Ir6MnTi5 (P2/m) by r²SCAN -> product of resistivity and electron mean free path along the least favourable axis 24.0 ×10⁻¹⁶ Ω m²
zircon-type O4SiZr, N_O-Y_Zr associate by PBE0 -> association energy for N_O^{+1} + Y_Zr^{-1} → (N_O–Y_Zr)^{0} (positive if bound) 0.36 eV, association energy for N_O^{0} + Y_Zr^{-1} → (N_O–Y_Zr)^{-1} (positive if bound) -0.18 eV, association energy for N_O^{-1} + Y_Zr^{-1} → (N_O–Y_Zr)^{-2} (positive if bound) -0.67 eV
B6Ra (Pm-3m) by r²SCAN -> V/N 11.5 A^3/atom
BaLa2O4 (Fd-3m), point defect V_Ba by r2SCAN with HSE06 band edges -> luminescence band width at 300 K for capture of an electron by the defect with charge -1 0.64 eV